Calculated properties

| Compound | Space group | Case | Method | Remark | Formation energy with the Fermi level at midgap [eV] |
|---|---|---|---|---|---|
| triclinic Ag10Si3S11 | P-1 | point defect P_Si, 2i site at (0.48, 0.21, 0.46), under the growth conditions most favorable for the defect | r2SCAN with HSE06 band edges | further charges may be stable | 0.55 |
| rhombohedral ScSb3Te6 | R-3m | point defect Sn_Sb, under the most favorable growth conditions for the defect | r2SCAN+rVV10 with HSE06 band edges | further charges may be stable | 0.10 |
| stephanite (Ag5SbS4) | - | point defect Sb_S, 4a site (0, 0.48, 0.97), most favorable growth conditions for the defect | r2SCAN with HSE06 band edges | - | 1.38 |
| Sr2MgBiSb | Cmc21 | Bi on Sb's site, in the growth that favours it most | r2SCAN+rVV10 with HSE06 band edges | - | 0.08 |
| tetragonal Zn2GeSiP4 | I-4 | point defect C_P, under the most favorable growth conditions for the defect | r2SCAN with HSE06 band edges | - | 1.78 |
| triclinic Mg2B2O5 | P-1 | point defect V_Mg, 2i site at (0.27, 0.63, 0.9), under the growth conditions most favorable for the defect | r2SCAN with HSE06 band edges | further charges may be stable | 0.98 |
| KNa2P3O9 | P-1 | F on O's site, site 2i at 0.39 0.11 0.23, in the growth that favours it most | r2SCAN with HSE06 band edges | - | 0.95 |
| CdGaON | Pca21 | Ho on Cd's site, in equilibrium with the phases into which the crystal would decompose | r2SCAN with HSE06 band edges | - | 0.44 |
| cubic Li2O | Fm-3m | point defect S_O, under the most favorable growth conditions for the defect | r2SCAN with HSE06 band edges | - | 2.05 |
| cubic RuTe2 | Pa-3 | point defect Br_Te, under the most favorable growth conditions for the defect | r2SCAN with HSE06 band edges | - | 0.77 |
| cubic ZrAuIn | F-43m | point defect V_Au, under the most favorable growth conditions for the defect | r2SCAN with HSE06 band edges | - | 2.29 |
| tetragonal Cd2SnSiAs4 | I-4 | point defect Dy_Cd, 2c position, (x, y, z) = (0, 0.5, 0.25), growth chemical potentials minimizing the defect's E_form | r2SCAN+rVV10 with HSE06 band edges | - | 1.56 |
| tetragonal CaZrV2O8 | I-4m2 | point defect v_Zr, under the most favorable growth conditions for the defect | r2SCAN with HSE06 band edges | further charges may be stable | 6.88 |
| tetragonal AgMg2AlTe4 | I-42m | point defect Si_Al, under the most favorable growth conditions for the defect | r2SCAN+rVV10 with HSE06 band edges | - | 0.89 |
| half-Heusler YPdBi | F-43m | Y vacancy, in the growth that favours it most | r2SCAN with HSE06 band edges | - | 0.88 |
| trigonal CdZn4S5 | P3m1 | point defect Pm_Cd, 1a site (0, 0, 0), most favorable growth conditions for the defect | r2SCAN with HSE06 band edges | - | 0.94 |
| tetragonal GaAlSb2 | I-42d | point defect C_Sb, under the most favorable growth conditions for the defect | r2SCAN+rVV10 with HSE06 band edges | - | 1.80 |
| cubic Zn4Se3S | P-43m | point defect S_Se, under the most favorable growth conditions for the defect | r2SCAN with HSE06 band edges | - | 0.07 |
| orthorhombic RbNa2BO3 | Pmmn | point defect H_i, under the most favorable growth conditions for the defect | r2SCAN with HSE06 band edges | - | 1.79 |
| Sc2Se3 | C2/m | interstitial Li, in the growth that favours it most | r2SCAN with HSE06 band edges | - | -0.73 |